DFT results

[DFT (PBEsol)] orthorhombic WZnSe₄ in P2₁2₁2: volume of the unit cell (Z = 2) = 264.0 Å³
[BEEF-vdW] tetragonal Pd₉HfSi₂ in P4/mmm: volume of the conventional unit cell (Z = 1) = 184.2 Å³
[r2SCAN meta-GGA] triclinic Mo₄Cu₂Gd₂K₃O₂₀ in P1: volume of the conventional unit cell = 483.0 Å³, number of atoms in the cell = 31
[MACE-MPA-0+D3(BJ) (machine-learned potential)] monoclinic CdLiKO₂ in C2/m: unit-cell volume = 308.4 Å³, number of formula units Z = 4, volume per atom = 15.42 Å³
[DFT (PBEsol)] tetragonal LaBaN in P4/nmm: volume of the unit cell (Z = 2) = 181.2 Å³
[r²SCANh] trigonal IrAl₆In₄TlO₁₈ in P3̄1m: unit-cell volume = 322.2 Å³, number of formula units Z = 1
[r2SCAN meta-GGA] tetragonal Zn₃Au₄Mg in P4/mmm: unit cell volume = 128.4 Å³, number of formula units Z = 1, volume per atom = 16.05 Å³
[DFT (PBEsol)] LaO2 in C2/m: cell volume (12 atoms) = 181.1 Å³